Within a learned potential, amorphous silicon-antimony-tellurium-sulfur (8 at.% Si, 16 at.% Sb, 54.7 at.% Te and 21.3 at.% S) is found to have a volumetric mass density of 4.918 g cm⁻³, an atomic number density of 30.107 atoms/nm³ and an average number of nearest neighbors per atom of 2.726.

Dy3WO6(BO3) (space group P63) was studied in r2SCAN, where its rms atomic displacement of dysprosium per Cartesian direction at 298 K equals 0.066 Å, its rms atomic displacement of tungsten per Cartesian direction at 298 K equals 0.057 Å, its rms atomic displacement of boron per Cartesian direction at 298 K equals 0.071 Å and its rms atomic displacement of oxygen per Cartesian direction at 298 K equals 0.082 Å.

N-type conduction in BaSrZrSnO6 (space group F-43m) was studied in r²SCAN + SOC, where its maximum power factor divided by relaxation time at 300 K equals 17 ×10¹⁰ W/(m K² s), its maximum power factor divided by relaxation time at 600 K equals 52 ×10¹⁰ W/(m K² s) and its maximum power factor divided by relaxation time at 900 K equals 83 ×10¹⁰ W/(m K² s).

Within DSH, Cl_{i}^{0} in KLiMnCl6 (space group P312) (calculated in a cell of 27 atoms) is found to have a computed E_gap (HOMO-LUMO) of 0.000 eV, a cell spin magnetic moment of 10 μ_B and a maximum spin magnetic moment on a single atom of 3.949 μ_B.

Within r²SCAN, against HSE06's band edges, Si_{i} in La3Al5O12 (space group Ia-3d) is found to have a donor ionisation energy (E_C − E_D) of 0.81 eV.

SrCu2Se2 (space group I4/mmm) was studied in optPBE-vdW, where its lowest q = 0 optical phonon frequency ν_opt (minus sign if imaginary) equals 64.81 cm^-1.

ReO3-type scandium trifluoride was studied in HSE06, where its computed VBM–CBM gap equals 8.8 eV.

FeNiRhPd (space group Pmmm) was studied in r2SCAN (remark: metallic, and in good metals electrons carry most of the heat), where its bulk modulus divided by modulus of rigidity equals 2.34, its longitudinal wave velocity equals 5.59 km s⁻¹, its transverse wave speed c_T equals 2.92 km s⁻¹, its average elastic wave velocity v_m equals 3.27 km s⁻¹, its Debye temperature equals 413 K and its amorphous limit of the lattice thermal conductivity equals 1.1 W/m-K.

Holes in BaAu2SnSeS3 (space group P1) was studied in r²SCAN + SOC (remark: The undoped crystal's own electrons and holes change the coefficient by 10 μV/K or more up to 10¹⁸ per cm³ at 900 K, and the second set's often at heavier doping and lower temperature too. Those values hang on the gap, and on giving electrons and holes the same relaxation time. r2SCAN usually makes a gap too narrow. HSE06 gives these bands a gap of 1.42 eV), where its maximum power factor divided by relaxation time at 300 K equals 3.9 ×10¹⁰ W/(m K² s), its maximum power factor divided by relaxation time at 600 K equals 10 ×10¹⁰ W/(m K² s) and its maximum power factor divided by relaxation time at 900 K equals 16 ×10¹⁰ W/(m K² s).

Within r2SCAN, RbKAgH3 (space group P21/m) is found to have an electron effective mass along the b axis of 0.30 m0, an electron effective mass along a direction 5° from [100] of 0.65 m0 and an electron effective mass at 5° from the normal to the ab plane of 1.7 m0.

InCrO4Cl (space group C2/m) was studied in r2SCAN, where its formation energy from the elements equals -1.7 eV/atom.

Within r²SCAN+rVV10, K2AgCdBr6 (space group P21/c) is found to have a mean Bader atomic volume of potassium of 21.6 Å3, a mean Bader atomic volume of silver of 17.9 Å3, a mean Bader atomic volume of cadmium of 17.2 Å3 and a mean Bader atomic volume of bromine of 37.0 Å3.

Within HSE06 + SOC, LiAg3O2 (space group Ibam) is found to have an intrinsic a-axis thermopower at 900 K of -442 μV K⁻¹, a thermopower S (undoped, b direction, 900 K) of -719 μV K⁻¹ and an undoped thermopower at 900 K with ∇T along c of 262 μV K⁻¹.

TiPdAl (space group P63/mmc) (+2% biaxial strain parallel to (0001)) was studied in PET-OMAD-S (machine-learned potential), where its volume per atom equals 15 A^3/atom.

Mo8Ni (space group I4/mmm) was studied in PBEsol, where its lowest q = 0 optical phonon frequency ν_opt (minus sign if imaginary) equals 75.62 cm^-1.

AlPO2Se2 (space group P1) was studied in MS-PBEl, where its hole effective mass m_h* harmonically averaged over directions equals 1.279 m0.

Within r2SCAN, LiPd4P2 (space group Cmmm) is found to have a computed VBM–CBM gap of 0.0 eV.

Within HSE12, CuMn2NbO6 (space group R3) (remark: without LO-TO splitting) is found to have a highest-frequency Γ mode without LO–TO splitting of 751 cm^-1.

Fe2Ni5Ga (space group Fmmm) was studied in r2SCAN, where its volume dependence of the magnetic moment, ∂ln m/∂ln V equals 0.64 and its bulk modulus equals 196 GPa.

CaPdIn (space group P-62m) was studied in r²SCAN+rVV10, where its volume per atom equals 22 A^3/atom.

SrZn3Ge2 (space group C2/m) was studied in r2SCAN, where its abs. cross section per particle volume (small sphere in water, 400–700 nm) equals 9.5 μm²/μm³ and its abs. cross section per particle volume (small sphere in water, 700–1350 nm) equals 4.0 μm²/μm³.

AlTe (space group R-3m) (-0.75% biaxial strain in the (0001) plane) was studied in r²SCAN+rVV10, where its volume per atom equals 31 A^3/atom.

Ba_{Ga} in zinc blende gallium(III) arsenide (space group F-43m) was studied in r²SCAN with HSE06 band edges, where its (+/0) CTL above the VBM equals 0.28 eV, its (+/0) CTL below the CBM equals 1.07 eV, its (0/−) CTL above the VBM equals 0.62 eV and its (0/−) CTL below the CBM equals 0.73 eV.

Within r2SCAN, AgMnCrS4 (space group Imma) is found to have a single-crystal elastic constant C11 of 119 GPa, a single-crystal elastic constant C12 of 56.2 GPa, a single-crystal elastic constant C13 of 70.1 GPa, a single-crystal elastic constant C22 of 128 GPa, a single-crystal elastic constant C23 of 72.3 GPa and a single-crystal elastic constant C33 of 109 GPa.